Computed values

crystal; symmetry; system; functional; remark; result; expt.
Tl2ThSnTe4; P2/m; -; r2SCAN+rVV10 shifted to the HSE06 gap; -; "refractive index at 589 nm at 7° to the c axis 4.51; n (E ∥ b, λ = 589 nm) 5.29; refractive index n for 589 nm light polarised nearly normal to the b–c plane 5.36"; -
Al5GaCo6; No. 65; -; r²SCAN; -; computed bandgap energy 0.00 eV; -
Sn2Mn2Ba; No. 139; -; PBEsol; -; lowest Γ-point phonon frequency excluding acoustic modes (imaginary reported as negative) 25.86 cm-1; -
PdMg2Sr2; No. 15; -; r²SCAN; -; "dNN(Mg–Pd) 2.70 Å; dNN(Sr–Pd) 3.22 Å"; -
Ru5Nb2GeB2; No. 127; -; r²SCAN; -; "number of electrons in occupied 4d states per Nb atom 3.9; DOS-weighted average of E − EF over occupied Nb 4d states -2.91 eV; number of electrons in occupied 4d states per Ru atom 7.3; DOS-weighted average of E − EF over occupied Ru 4d states -3.08 eV; number of electrons in occupied 4s states per Ge atom 1.2; DOS-weighted average of E − EF over occupied Ge 4s states -10.03 eV"; -
ZnLiBa4; No. 123; -; HSE06; -; lowest Γ-point phonon frequency excluding acoustic modes (imaginary reported as negative) 27.99 cm-1; -
Ir3Nb2; No. 71; -; MACE-MPA-0 (machine-learned potential); -; "G_VRH 95.67 GPa; Hill Young's modulus EH 254.0 GPa; ν_VRH 0.328; speed of sound (longitudinal, polycrystalline) 4.836 km/s; transverse wave speed cT in a polycrystalline solid 2.448 km/s; Debye temperature ΘD from the average sound velocity 325.2 K"; -
Sr3RaF8; No. 221; -; r²SCAN; -; ΔHf -4.17 eV per atom; -
Li5Ti8O16; R-3m; -; r²SCAN; the magnetic order is undecided; net spin moment 0.08 μ_B/atom; -
B2 GaCo; No. 221; +2% uniaxial strain along [001], other dimensions held; PET-OMAD-S (machine-learned potential); -; lowest Γ-point phonon frequency excluding acoustic modes (imaginary reported as negative) 225.7 cm-1; -
Sr6TeSe3S2; No. 12; -; r2SCAN+rVV10; -; "rate of change of the band gap with pressure -58.5 meV/GPa; computed band gap volume deformation potential 2.71 eV; computed dE_g^dir/d ln V 2.61 eV; K 46.4 GPa"; -
C9H7Cl2NO; No. 2; -; r2SCAN+rVV10; -; "number of electrons in occupied 2p states per N atom 3.3; centroid of the occupied N 2p PDOS (E_VBM = 0) -7.08 eV; number of electrons in occupied 3p states per Cl atom 5.4; centroid of the occupied Cl 3p PDOS (E_VBM = 0) -2.04 eV"; -
AgCa2BaF8; No. 2; -; r²SCAN; -; "average frequency weighted by the Ag partial VDOS 138 cm-1; average frequency weighted by the Ba partial VDOS 118 cm-1; average frequency weighted by the Ca partial VDOS 205 cm-1; average frequency weighted by the F partial VDOS 248 cm-1"; -
RhBaO6I; No. 149; +4.5% shear strain between [11-20] and [0001]; r²SCAN; -; "lowest Γ-point phonon frequency excluding acoustic modes (imaginary reported as negative) 72.57 cm-1; average high-frequency dielectric constant 4.324; orientationally averaged refractive index in the long-wavelength limit 2.079"; -
Al2Zn2Au5; No. 12; (0 1 0)-oriented surface, 6.5 Å film; HSE06; -; computed bandgap energy 0.00 eV; -
KNd2NbO6; C2/m; at 600 K; r²SCAN; -; "phonon frequency below which 50% of the heat is carried 55 cm-1; phonon frequency below which 90% of the heat is carried 211 cm-1"; -
Co55Zr8B19P18 glass; -; -; r²SCAN; a learned potential made the glass; "constant-volume specific heat (harmonic approximation, 500 K) 0.492 J g⁻¹ K⁻¹; constant-volume specific heat (harmonic approximation, 600 K) 0.502 J g⁻¹ K⁻¹"; -
PuLiRbO3; No. 11; -; r²SCAN; -; "electron density-of-states effective mass 11 m0; NC (300 K) 9.7e+20 cm⁻³; energy separation to the next conduction band of the same spin 0.00 eV; opposite-spin CB edge relative to the overall CB minimum 1.19 eV; hole effective mass 2.3 m0; density-of-states mass md* for holes 4.4 m0"; -
Al2S3; C2/m; on the lattice of Ga2S3; r2SCAN50; -; computed bandgap energy 5.82 eV; unstrained Al2S3 (α, P61): band gap 4.1 eV (300 K)
ZnCoLa2Sb; No. 123; -; r2SCAN+rVV10; -; "shear modulus 35.9 GPa; Young's modulus E 91.8 GPa; Poisson's ratio (μ) 0.28; ρ 6.97 g/cm3; K 67.8 GPa; universal anisotropy factor AU 0.48"; -
tokyoite (Ba2MnV2O9H); -; -; r2SCAN+U; -; "magnetic transition temperature (MFA) 96 K; Curie-Weiss temperature θCW 96 K; magnon bandwidth 25 meV"; -
Ni7Mg2; No. 12; -; PBEsol; the magnetic order is undecided; "largest atom-resolved magnetic moment 0.29 Bohr magnetons; magnetization 0.19 T; Fermi-level spin polarization magnitude 39 %; energy gain of the FM state over the most stable alternative spin configuration 2 meV per magnetic atom"; -
ScTlS2; No. 194; at 300 K; r²SCAN; -; "κph ∥ a 2.9 W m-1 K-1; phonon thermal conductivity along b 2.9 W m-1 K-1; lattice thermal conductivity κl in the c direction 1.2 W m-1 K-1"; -
BiY3O3; No. 12; F_O defect, site 4i at 0.31 0 0.59, in the growth that favours it most; r2SCAN with HSE06 band edges; further charges may be stable; "energy of formation for net charge +1 with the electron chemical potential at the VBM 0.38 eV; energy of formation for net charge -1 with the electron chemical potential at the VBM 0.81 eV"; -
CdTbCsSe3; No. 63; -; r2SCAN+rVV10; -; "ratio of bulk to shear moduli (K/G) 1.51; compressional wave velocity 3.01 km/s; transverse acoustic velocity 1.78 km/s; average elastic wave velocity vm 1.98 km/s; Debye temperature θD 187 K; amorphous limit of the lattice thermal conductivity 0.37 W m-1 K-1"; -
CsPbIBr2; Cmc21; -; r²SCAN; -; computed bandgap energy 3.19 eV; -
Pd5MgP2; No. 71; -; r²SCAN; -; "elastic modulus c11 149 GPa; elastic modulus c12 106 GPa; elastic modulus c13 110 GPa; elastic modulus c22 146 GPa; elastic modulus c23 123 GPa; elastic modulus c33 184 GPa"; -
Ba0.5Ca0.5GeO3/SrHf0.5Ti0.5O3 on SrTiO3(001); -; -; a dielectric-dependent hybrid with spin–orbit coupling; this method failed a lab check: barrier for electrons; conduction-band edge of SrHf0.5Ti0.5O3 above that of Ba0.5Ca0.5GeO3 2.468 eV; -
CuIrMg2; No. 123; -; r²SCAN; -; ΔHf -0.24 eV per atom; -
LaYS3 (lanthanum yttrium sulfide); No. 62; at 300 K; r2SCAN+rVV10; -; "κph ∥ a 1.5 W m-1 K-1; phonon thermal conductivity along b 1.2 W m-1 K-1; lattice thermal conductivity κl in the c direction 1.2 W m-1 K-1"; -
IrMoV2; No. 225; -; r2SCAN+SOC; -; average DOS within approximately ±0.4 eV of the Fermi level 1.100 states/eV per atom; -
Na2CoCl4 (sodium tetrachlorocobaltate(II)); No. 62; -; r2SCAN+U and HSE06; -; "ε∞ 2.47; ionic dielectric constant 2.08; refractive index 1.57; refractive index anisotropy (Δn) 0.034; sub-bandgap reflectance 0.050; high-frequency polarizability α∞ 13.8 Å³ per formula unit"; refractive index 1.55 (at 589 nm, least principal value)